First-principles data

crystal, symmetry, system, functional, remark, result
Mg5Se4S, Immm, "lithium dopant on a magnesium site, Wyckoff position 2a at (0, 0, 0), chemical potentials most favourable to the defect", r2SCAN with HSE06 band edges, further charges may be stable, formation energy (EF = Eg/2) -0.35 eV
Al2CO, R-3m, -, r2SCAN, -, calculated smallest direct gap 1.210 eV